{"formula": "BaSrMnSe3", "sg": "Pnma", "case": "(001) surface, ending in Mn over Se, from the bulk band edges", "xc": "HSE06 hybrid DFT", "surface electron affinity (EA) [eV]": 2.81}
{"formula": "PbSe₃", "sg": "P2₁/m, No. 11", "case": "(10-1) face, Se termination above Se and Pb, from the bulk band edges", "xc": "r2SCAN+rVV10", "surface electron affinity (EA) [eV]": 4.59}
{"formula": "BaCoO₂", "sg": "P3₁21, No. 152", "case": "(01-12) face, O termination above O and Co, from the bulk band edges", "xc": "r2SCAN+U", "surface electron affinity (EA) [eV]": 2.25}
{"formula": "DyMoB4", "sg": "Pbam", "case": "(100) surface, ending in B (out of DyMoB) over B, DyMoB (out of DyMoB2) and B, from the bulk band edges", "xc": "r2SCAN meta-GGA", "remark": "4f levels left out", "surface electron affinity (EA) [eV]": 4.18}
{"formula": "NaCl-type barium selenide", "case": "(110) face, half a plane of BaSe termination above BaSe, from the bulk band edges", "xc": "r2SCAN+rVV10", "surface electron affinity (EA) [eV]": 2.33, "measured": "BaSe (cubic, Fm-3m): surface electron affinity = 0.95 eV (298 K)"}
{"formula": "CuCd₂GaS₄", "sg": "Cm, No. 8", "case": "(010) face, t_film = 5.8 Å", "xc": "HSE06 hybrid DFT", "surface electron affinity (EA) [eV]": 3.71}
{"formula": "orthorhombic strontium plumbate", "sg": "Pnma, No. 62", "case": "(010) face, O termination above Pb, from the bulk band edges", "xc": "r2SCAN meta-GGA", "surface electron affinity (EA) [eV]": 5.21}
{"formula": "Rb2RhCo2S4", "sg": "Fmmm", "case": "(110) surface, 9.8 Å film", "xc": "r2SCAN meta-GGA", "surface electron affinity (EA) [eV]": 3.30}
{"formula": "MgCdZn2S4", "sg": "I-42m", "case": "(001) surface, ending in half a plane of Zn over 2 S, from the bulk band edges", "xc": "r2SCAN meta-GGA", "surface electron affinity (EA) [eV]": 3.57}
{"formula": "CuPt-ordered InGaAs2", "sg": "R3m", "case": "(01-18) surface, ending in InGaAs over As, from the bulk band edges", "xc": "HSE06 hybrid DFT", "surface electron affinity (EA) [eV]": 4.52}
{"formula": "InGa₇Sb₈", "sg": "F-43m, No. 216", "case": "(100) face, half a plane of Ga termination above 4 Sb, from the bulk band edges", "xc": "r2SCAN+rVV10", "surface electron affinity (EA) [eV]": 4.18}
{"formula": "Y₃Au₃Sb₄", "sg": "I-43d, No. 220", "case": "(100) face, 2 Sb termination above Y₂Au₂, from the bulk band edges", "xc": "r2SCAN meta-GGA", "surface electron affinity (EA) [eV]": 3.92}
{"formula": "Li₂CeP₂", "sg": "P-3m1, No. 164", "case": "(0001) face, Li termination above P, from the bulk band edges", "xc": "HSE06 hybrid DFT", "surface electron affinity (EA) [eV]": 2.48}
{"formula": "Cs₂PbSbH", "sg": "P2₁/m, No. 11", "case": "(010) face, t_film = 13.9 Å", "xc": "PBEsol+D3(BJ)", "surface electron affinity (EA) [eV]": 2.17}
{"formula": "CaAg2S2", "sg": "P-3m1", "case": "(10-11) surface, 9.5 Å film", "xc": "DFT (PBEsol)", "surface electron affinity (EA) [eV]": 3.60}
{"formula": "In₂Si₂TeS₅", "case": "freestanding sheet", "xc": "DFT (PBEsol)", "remark": "doubtful", "electron affinity (EA) [eV]": 4.42}
{"formula": "Hf2S3Se", "sg": "Pm", "case": "sheet, 4 layers", "xc": "DFT-LDA", "surface electron affinity (EA) [eV]": 5.45}
{"formula": "RbCrV₂O₇", "sg": "P2/c, No. 13", "case": "(11-2) face, half a plane of O termination above half a plane of O and O, from the bulk band edges", "xc": "HSE06 hybrid DFT", "surface electron affinity (EA) [eV]": 4.39}
{"formula": "Li₈TaNb₇O₂₄", "sg": "R3, No. 146", "case": "(10-10) face, 4 O termination above Li₄TaNb₃O₄, from the bulk band edges", "xc": "HSE06 hybrid DFT", "surface electron affinity (EA) [eV]": 3.42}
{"formula": "LiLuTe₂", "sg": "P-3m1, No. 164", "case": "(11-20) face, t_film = 6.3 Å", "xc": "DFT (PBEsol)", "surface electron affinity (EA) [eV]": 3.82}
{"formula": "calcite-type aluminum orthoborate", "case": "(01-12) face, half a plane of BO termination above O, from the bulk band edges", "xc": "HSE06 hybrid DFT", "surface electron affinity (EA) [eV]": 1.77}
{"formula": "YIn(BO3)2", "sg": "R-3", "case": "(0001) surface, ending in half a plane of In over BO3, from the bulk band edges", "xc": "r2SCAN meta-GGA", "surface electron affinity (EA) [eV]": 1.88}
{"formula": "Sr₂BN₂I", "sg": "P2₁/m, No. 11", "case": "(001) face, N termination above B, from the bulk band edges", "xc": "r2SCAN meta-GGA", "surface electron affinity (EA) [eV]": 1.55}
{"formula": "thallium(I) oxide", "case": "freestanding sheet", "xc": "DFT (PBEsol)", "electron affinity (EA) [eV]": 4.11}
{"formula": "Sn₂S₃Se", "sg": "C2/m, No. 12", "case": "freestanding sheet, 1 monolayer", "xc": "TASK", "surface electron affinity (EA) [eV]": 4.85}
{"formula": "half-Heusler ScNiSb", "case": "(100) face, half a plane of Ni termination above ScSb, from the bulk band edges", "xc": "r2SCAN meta-GGA", "surface electron affinity (EA) [eV]": 3.44}
{"formula": "yttrium iodide", "sg": "R-3, No. 148", "case": "(10-17) face, I termination above I and Y, from the bulk band edges", "xc": "r2SCAN+rVV10", "surface electron affinity (EA) [eV]": 3.53}
{"formula": "jarosite-type KFe₃(SeO₄)₂(OH)₆", "case": "(01-12) face, O termination above 3 O, from the bulk band edges", "xc": "r2SCAN+U", "surface electron affinity (EA) [eV]": 5.47}
{"formula": "defect chalcopyrite zinc indium selenide", "case": "(100) face, Se termination above Se and ZnIn₂, from the bulk band edges", "xc": "r2SCAN+rVV10", "surface electron affinity (EA) [eV]": 5.14}
{"formula": "Cu2GaAlSe4", "sg": "I-4", "case": "(101) surface, ending in Se over Ga, Se and Al, from the bulk band edges", "xc": "r2SCAN meta-GGA", "surface electron affinity (EA) [eV]": 4.24}
{"formula": "Ca₂NiRuO₆", "sg": "C2/m, No. 12", "case": "(001) face, O termination above Ca, from the bulk band edges", "xc": "HSE06 hybrid DFT", "surface electron affinity (EA) [eV]": 4.41}
{"formula": "Sr₆Ni₅O₁₅", "sg": "R32, No. 155", "case": "(11-20) face, 2 Sr termination above SrO₂, from the bulk band edges", "xc": "HSE06 hybrid DFT", "surface electron affinity (EA) [eV]": 1.80}